Ca₂RuIr₃Ge₄ (space group P-4m2) by r2SCAN meta-GGA -> (ρλ)_max (worst transport axis) 32.7 ×10⁻¹⁶ Ω m²
Rh₂ZrGe (space group Cmcm) by r2SCAN meta-GGA -> (ρλ)_max (worst transport axis) 21.5 ×10⁻¹⁶ Ω m²